Calculated properties

We ran r2SCAN on Ag4SnP10 (R3m) and found that its M_tot per f.u. is 0.00 Bohr magnetons.

We ran LDA on Hg2SeS (P-4m2) and found that its total spin moment per formula unit is 0.00 μB.

We ran r2SCAN on Tl2Cu2SnTe4 (Ibam) and found that its magnetic moment is 0.00 μB/formula unit.

When NiICl (C2/m) is calculated with r2SCAN+U+rVV10, the total spin moment is 0.00 μB/formula unit.

We ran PBEsol on ZrTaN (P4/nmm) and found that its total magnetic moment per formula unit is 0.00 μB.

When SrRhGe3 (Cmmm) is calculated with r2SCAN, the net moment is 0.00 μB/formula unit.

We ran HSEsol on Cs7BaHg4Ge4Te16 (C2) and found that its M_tot per f.u. is 0.00 Bohr magnetons.

We ran rev-vdW-DF2 on In2SeS (P3m1) and found that its total magnetic moment per formula unit is 0.00 μB.

When La3GaO6 (Cmc21) is calculated with HSE06, the magnetic moment is 0.00 μB/formula unit.

We ran AM05 on Ta2CrMn2Re (C2/m) (remark: another spin order may be lower) and found that its net magnetic moment is 2.68 μB per formula unit.

We ran r2SCAN+rVV10 on Pd2Te (Ama2) and found that its magnetic moment is 0.00 μB/formula unit.

We ran r2SCAN on NaNdO2 (I41/amd) (remark: 4f moments left out) and found that its total spin moment per formula unit is 0.00 μB.

When FePtCu (Imm2) is calculated with LDA, the total magnetic moment is 3.17 μB per formula unit.

We ran revTPSS on V2GeC MAX phase and found that its net magnetic moment is 0.00 μB per formula unit.

When Be3CoO4 (Amm2) is calculated with r2SCAN+rVV10 (remark: not the ground state), the magnetic moment is 3.00 μB/formula unit.

We ran r2SCAN on YZr4N5 (R-3m) and found that its total spin moment per formula unit is 0.00 μB.